DFT results

Formula & Symmetry & Theory & Independent-particle birefringence Δn in the long-wavelength limit & Independent-particle refractive index in the long-wavelength limit \\
\hline
CsTeSe3 & P21/c & r2SCAN+rVV10 with independent particles and HSE06's gap, at long wavelengths & 0.634 & 2.96 \\